{"compound": "Rb2MnO4", "space_group": "Pnma", "method": "r²SCAN+U", "density of states effective mass for electrons [m_0]": 2.8, "N_c at 300 K [cm^-3]": 1.2e+20, "gap to the next-higher conduction band in the same spin channel [eV]": 0.00, "E_CBM(opposite spin) − E_CBM [eV]": 0.90, "effective hole mass [m_0]": 6.0, "hole density-of-states effective mass [m_0]": 4.0}
{"compound": "Li2ScInS4", "space_group": "P2/m", "method": "r2SCAN", "density of states effective mass for electrons [m_0]": 1.0, "N_c at 300 K [cm^-3]": 2.5e+19, "energy separation to the next conduction band [eV]": 0.99, "effective hole mass [m_0]": 0.99, "hole density-of-states effective mass [m_0]": 4.3, "valence band effective density of states N_v at 300 K [cm^-3]": 2.2e+20}
{"compound": "maricite-type sodium cobalt phosphate", "method": "r²SCAN+U", "density of states effective mass for electrons [m_0]": 40, "N_c at 300 K [cm^-3]": 6.5e+21, "gap to the next-higher conduction band in the same spin channel [eV]": 0.00, "effective hole mass [m_0]": 6.2, "hole density-of-states effective mass [m_0]": 8.6, "valence band effective density of states N_v at 300 K [cm^-3]": 6.3e+20}
{"compound": "Li2NpO4", "space_group": "Imma", "method": "r2SCAN", "density of states effective mass for electrons [m_0]": 9.9, "N_c at 300 K [cm^-3]": 7.8e+20, "gap to the next-higher conduction band in the same spin channel [eV]": 0.00, "hole density-of-states effective mass [m_0]": 30, "valence band effective density of states N_v at 300 K [cm^-3]": 4.1e+21, "E(VB) − E(VB−1) in the spin channel of the valence-band maximum [eV]": 0.00}